Crystal; Theory; Remark; Result
monolayer MoSe2 on TaC(100); r²SCAN+rVV10; -; "unrelaxed work of separation 0.652 J/m²; spacing 3.07 Å; work function of the contact 3.65 eV; change of vacuum level on adding the sheet 0.482 eV"
Cr(110)/PtS2 monolayer contact; r²SCAN+rVV10; -; "unrelaxed work of separation 2.621 J/m²; spacing 1.991 Å; work function of the contact 4.936 eV; change of vacuum level on adding the sheet 0.491 eV"
monolayer SnSe2 on NiSi2(111); r²SCAN+rVV10; -; "unrelaxed work of separation 0.903 J/m²; spacing 2.394 Å; work function of the contact 4.763 eV"
Mo(110)/antimonene monolayer contact; r²SCAN+rVV10; -; "unrelaxed work of separation 1.787 J/m²; spacing 2.52 Å; work function of the contact 4.631 eV; change of vacuum level on adding the sheet -0.288 eV"
VTe2/ZrSe2 monolayer contact; r²SCAN+rVV10; -; "unrelaxed work of separation 0.266 J/m²; spacing 3.55 Å; work function of the contact 4.83 eV; change of vacuum level on adding the sheet 0.401 eV"
Al(111)/arsenene monolayer contact; r²SCAN+rVV10; -; "unrelaxed work of separation 0.512 J/m²; spacing 2.667 Å; work function of the contact 4.081 eV"
Sc(0001)/SnS monolayer contact; r²SCAN+rVV10; the sheet didn't stay whole; "unrelaxed work of separation 4.96 J/m²; work function of the contact 3.72 eV; change of vacuum level on adding the sheet 0.424 eV"
HfN(100)/phosphorene monolayer contact; r²SCAN+rVV10; -; "unrelaxed work of separation 1.746 J/m²; spacing 2.839 Å; work function of the contact 2.278 eV; change of vacuum level on adding the sheet 1.989 eV"
Tl(0001)/α-In2Se3 monolayer (octahedral In down) contact; r²SCAN+rVV10; -; "unrelaxed work of separation 0.624 J/m²; spacing 2.892 Å; work function of the contact 3.632 eV"
In(101)/WSSe monolayer (S side down) contact; r²SCAN+rVV10; -; "unrelaxed work of separation 0.424 J/m²; spacing 3.16 Å; work function of the contact 3.89 eV; change of vacuum level on adding the sheet -0.354 eV"